Calculated properties

Task: estimate the r2SCAN result for MgScRhO4 (Imma).
Answer: rms displacement along one axis at 0 K (Mg) 0.050 Å, rms displacement along one axis at 0 K (Sc) 0.042 Å, rms displacement along one axis at 0 K (Rh) 0.030 Å and rms displacement along one axis at 0 K (O) 0.052 Å

Q: What does r2SCAN+rVV10 give for ordered Ba0.25Sr0.75Cl2 (Pm-3m)?
A: The energy of formation is -2.9 eV per atom.

Q: What does r2SCAN+rVV10 give for CaSn3Br8 (R-3m)?
A: The nearest neighbours (Ca–Br) is 2.90 Å and the nearest neighbours (Sn–Br) is 2.99 Å.

Task: estimate the rVV10 result for ScSbSe3 (P21/m).
Answer: bulk modulus 35 GPa

Q: What does HSE06 give for SrNi2(AsO4)2 (R-3)?
A: The theoretical least direct gap is 4.82 eV.

Q: What does r2SCAN give for Ba2LuO3Br (P4/nmm)?
A: The static permittivity is 24.

Q: What does r2SCAN give for ScNi2Ga (Fm-3m)?
A: The interband ε2 (3 eV) is 9.0 and the interband ε2 (5 eV) is 11.

Task: estimate the r2SCAN result for RuOF2 (P21/c).
Answer: mean spins with what they induce (Ru) 1.1 μB

Q: What does r2SCAN give for Ag2Zn2Ga (C2/c)?
A: The mean Bader charge (Ag) is -0.24 e, the mean Bader charge (Zn) is 0.20 e and the mean Bader charge (Ga) is 0.08 e.

Task: estimate the HSE06 + SOC result for CaGe3S4 (Cmcm).
Answer: undoped Seebeck coefficient (b, 600 K) 511 μV/K, undoped Seebeck coefficient (b, 900 K) 253 μV/K and undoped Seebeck coefficient (c, 900 K) 90 μV/K

Task: estimate the r2SCAN with HSE06 band edges result for a Tm substitutional on Ag in Ag2MgSnS4 (I-4) (multiplicity 2, Wyckoff letter c, fractional position 0, 0.5, 0.25).
Answer: unpaired electrons outside 4f shells (charge +2) 0.00, unpaired electrons outside 4f shells (charge +1) 1 and unpaired electrons outside 4f shells (charge 0) 0.00

Task: estimate the r2SCAN+rVV10 result for MnTeS (R-3m).
Answer: volume 22 Å³ per atom